Simulation summary

r²SCAN gives CsO10Pb2Ta3 (P4/mmm) a unit-cell volume of 242.1 Å³ and a number of atoms in the cell of 16.

PET-OMat-S (machine-learned potential) gives α-GeTe a conventional cell volume (hexagonal axes) of 170.1 Å³ and a number of formula units Z of 3.